DFT results

crystal; symmetry; functional; result
TeSe2; R-3m; rev-vdW-DF2; "cell volume (hexagonal axes) 492.8 Å³; number of atoms in the cell 18"
NbTi; Fd-3m; LDA; "cell volume (Z = 8) 266.3 Å³; volume per atom 16.64 Å³"
ZnRh2Mg2; P4/mbm; r²SCAN+D3(BJ)-ATM; "cell volume 158.6 Å³; number of atoms in the cell 10"
MgHg3S4; P-4m2; r2SCAN; "cell volume 201.1 Å³; number of formula units Z 1"
BeLiSb; P6_3mc; r2SCAN; cell volume (Z = 2) 101.5 Å³
TlBiSe2; R3m; r2SCAN; cell volume (hexagonal axes, 12 atoms) 366.0 Å³
AlV6Ge; P4/mmm; r2SCAN; cell volume (8 atoms) 111.2 Å³
GaNi2Gd; Pmma; r2SCAN; "cell volume (8 atoms) 130.1 Å³; volume per atom 16.26 Å³"